First-principles data

crystal; space group; theory; result
RhPdB; P21/m; r²SCAN+rVV10; "unit cell volume 71.94 Å³; number of formula units Z 2"
Ba3As2P; No. 189; r²SCAN; "unit cell volume 423.4 Å³; number of atoms in the cell 12"
AlGaIn4N6; No. 8; PET-MAD-S 1.6 (machine-learned potential); "unit cell volume 331.0 Å³; number of formula units Z 2"
TlRu2As2; No. 139; r²SCAN; "unit cell volume 220.3 Å³; number of formula units Z 2"